Calculated properties

monoclinic Ga2S3 by r2SCAN meta-GGA -> enthalpy of formation -0.81 eV per atom; vs expt.: formation enthalpy -516.3 kJ/mol (298 K)
Li3CeCl7 (Cm) by r²SCAN+rVV10 -> principal component of the electric field gradient at the cerium site 6.73 ×10²¹ V/m², asymmetry parameter of the electric field gradient at Ce 0.35
ordered Mg2In2.5Al0.5 (P4/m) by r2SCAN meta-GGA -> reflectivity at 450 nm 87 %, reflectivity at 550 nm 87 %, reflectivity at 633 nm 85 %, reflectivity at 650 nm 85 %
Ti2NiAl3 (P63/mmc) by r2SCAN meta-GGA -> shear modulus μ 101 GPa, Young's modulus E 243 GPa, Poisson ratio (ν) 0.20, D_calc 4.40 g/cc, bulk modulus of elasticity 133 GPa, AU 0.01
BaSiTeO6 (P-6c2) by r2SCAN meta-GGA -> lattice parameter along the a axis 4.980 angstrom, lattice parameter c 11.66 angstrom, D_calc 5.156 g/cc, mean NN distance 1.917 angstrom
RbMn(CN)3 (P21/c) by r2SCAN meta-GGA -> band gap pressure coefficient -130 meV/GPa, calculated ∂Eg/∂(ln V) 3.49 eV, calculated change in the smallest direct energy gap per unit volumetric strain 2.35 eV, d(log moment)/d(log volume) 0.22, bulk modulus of elasticity 26.8 GPa
CdInSbTe (R3m) by AMSET without the carriers' screening of phonons (r²SCAN's bands fitted to HSE06's, with spin-orbit coupling) -> relative contribution of polar optical phonons to hole scattering in the pure crystal at 600 K 91 %, best-to-worst-axis S²σ ratio at 600 K from AMSET, at the hole concentration that maximises the best-axis S²σ 1.5, p-type PF_max (AMSET, best axis, 600 K) 18.2 μW/(cm K²), σ (p = 10¹⁹ cm⁻³, 600 K, AMSET) 103 S/cm, hole mobility at p = 10¹⁹ cm⁻³ and 600 K (AMSET) 64 cm²/Vs
YRh5SnP2 (P4/mmm) by r2SCAN meta-GGA -> real dielectric function ε1(633 nm) -6.5, imaginary permittivity ε″ at 633 nm 32
C38H22 (P21/c) by GW (G₀W₀@PBEsol) -> calculated Eg 2.62 eV
Ta2Nb5Mo (I4/mmm) by r2SCAN meta-GGA -> cell volume per atom 17.7 A^3/atom
YAsTe (P4/nmm) by PET-OMat-S (machine-learned potential) -> frequency of the lowest Γ-point optical mode (negative values denote imaginary frequencies) -72.12 cm-1
Fr3NaMn2Cl8 (P-3m1) by r²SCAN+U+rVV10 shifted to the HSE06 gap -> ordinary refractive index at 589 nm 1.67, c-axis refractive index at 589 nm 1.70
HfSe3 (P21/m), Se-site W (W_Se) (site 1 of 3), substitution level 1/24 by HSE06+D3(BJ) (remark: doubtful) -> substitution energy 2.28 eV
La5Ni4Cu2In11 (Cmmm) by r2SCAN meta-GGA -> electrical resistivity due to phonon scattering at room temperature in the direction of highest conductivity (r²SCAN plus any spin-orbit coupling correction) 62.12 μΩ cm
TiGeSi (Fdd2) by r2SCAN meta-GGA -> principal component of the electric field gradient at the titanium site -1.50 ×10²¹ V/m², asymmetry parameter of the electric field gradient at Ti 0.87, magnitude of e²qQ/h at the Ti site 8.96 MHz, highest NQR transition frequency for Ti 1.76 MHz, principal component of the electric field gradient at the germanium site -9.18 ×10²¹ V/m², asymmetry parameter of the electric field gradient at Ge 0.23
C10H12AgF3N2O2 (P-1) by r²SCAN+rVV10 -> shear modulus μ 5.9 GPa, Young's modulus E 16.1 GPa, Poisson ratio (ν) 0.36, D_calc 2.13 g/cc, bulk modulus of elasticity 18.4 GPa, AU 4.6
hexagonal AlN (10-10) with a rhombohedral Bi (01-12) overlayer by r²SCAN+rVV10 -> shortest interatomic distance across the interface 2.61 angstrom, interface dipole (ID) -0.27 eV
Ba2Pd4InSn (P-3m1), 119Sn Mössbauer spectrum by r2SCAN meta-GGA -> Sn isomer shift relative to CaSnO3 or SnO2 1.66 mm/s, QS(Sn) -1.22 mm/s, principal component of the electric field gradient at the tin site 14.7 ×10²¹ V/m², asymmetry parameter of the electric field gradient at Sn 0.00
PaTe2Cl2 (C2/m) by r²SCAN+rVV10 -> principal component of the electric field gradient at the chlorine site 5.05 ×10²¹ V/m², asymmetry parameter of the electric field gradient at Cl 0.82, magnitude of e²qQ/h at the Cl site 9.98 MHz, highest NQR transition frequency for Cl 5.53 MHz
Sr3Co2Sn7 (Cmmm) by r2SCAN meta-GGA -> total DOS at the Fermi energy calculated with SOC 0.54 per eV per atom
In2V2O7 (C2/m), (110) surface, 5.1 Å film by DFT (PBEsol) -> total magnetic moment per atom 0.00 μB/atom
ordered Sr0.5Ca0.5Cu (Amm2) by DFT (PBEsol) -> electronic density of states near the Fermi level (within about 0.2 eV) 0.550 states/eV per atom, average band velocity magnitude at EF 5.120 10⁵ m/s, G_VRH 17.89 GPa, Young's modulus (Voigt–Reuss–Hill average) 45.76 GPa, directionally averaged bare plasma frequency 4.408 eV, directionally averaged resistivity–mean free path product 15.41 10⁻¹⁶ Ω m²
ordered Cd0.25Hg0.75Te (I-42m), (100) biaxial strain, ε∥ = +2%, ε⊥ = 0 by DFT (PBEsol) -> strain energy 7.203 meV per atom, average in-plane stress (tensile positive) 1.607 GPa
Ti3Au4 (I4/mmm), (100) face, thickness t = 5.0 Å by r2SCAN meta-GGA (remark: doubtful) -> workfunction 3.91 eV
Pd2Si (R-3m) by r2SCAN meta-GGA -> ε2^inter(3 eV) 8.4, ε2^inter(5 eV) 7.4
Ba2BiSb2 (Immm) by r²SCAN+rVV10 -> bulk elastic modulus 40 GPa
beta-Si3N4 (P63/m), Hf–Al complex (Hf_Si–Al_Si) by HSE06 hybrid DFT (remark: some electrons of Al_Si–Hf_Si(-2) may be the host's own) -> double acceptor level (-2/-1) above Ev 5.23 eV, double acceptor level (-2/-1) below Ec 0.54 eV
Ba2PdO3 (Immm), conduction-band electrons by r²SCAN + SOC (remark: The undoped crystal's own electrons and holes change the coefficient by 10 μV/K or more up to 10¹⁸ per cm³ at 300 K, up to 10¹⁹ at 600 K and up to 10²⁰ at 900 K, and the second set's often at heavier doping and lower temperature too. Those values hang on the gap, and on giving electrons and holes the same relaxation time. r2SCAN usually makes a gap too narrow. HSE06 gives these bands a gap of 1.70 eV) -> maximum PF/τ at room temperature 15 ×10¹⁰ W/(m K² s), maximum PF/τ at 600 K 43 ×10¹⁰ W/(m K² s), maximum PF/τ at 900 K 66 ×10¹⁰ W/(m K² s)
Ca2YScS4 (P2/m) by r2SCAN meta-GGA -> stiffness matrix element C46 20.8 GPa
HfNbMn3Al (P63mc), (10-12) surface by r2SCAN meta-GGA -> E_surf 2.35 J/m²
CaRhIr2Ga4 (R-3m) by r2SCAN meta-GGA -> ρ × λ (worst axis) 46.2 ×10⁻¹⁶ Ω m²
CsGdMo2O8 (P2/c) by r²SCAN shifted to the HSE06 gap -> n∞ 1.97, optical dielectric constant 3.87, refractive index n (λ = 589 nm) 2.01, Δn(λ → ∞) 0.027, birefringence (λ = 589 nm) 0.029, reciprocal dispersive power 30